Q: What does r2SCAN + spin-orbit coupling give for hole transport in sanbornite (BaSi2O5)?
A: The S at carrier concentration 1e+18 cm⁻³ and T = 600 K is 822 μV K⁻¹, the S at carrier concentration 1e+19 cm⁻³ and T = 600 K is 624 μV K⁻¹, the S at carrier concentration 1e+20 cm⁻³ and T = 600 K is 426 μV K⁻¹ and the S at carrier concentration 1e+21 cm⁻³ and T = 600 K is 228 μV K⁻¹.

Task: estimate the r²SCAN result for Mg3Rh2PtZn3 (space group P-62m).
Answer: number of 4d electrons per rhodium atom in filled states 8.9, centroid of the occupied Rh 4d PDOS (E_F = 0) -2.10 eV, number of 5d electrons per platinum atom in filled states 9.4, centroid of the occupied Pt 5d PDOS (E_F = 0) -3.74 eV, number of 3d electrons per zinc atom in filled states 10 and centroid of the occupied Zn 3d PDOS (E_F = 0) -7.33 eV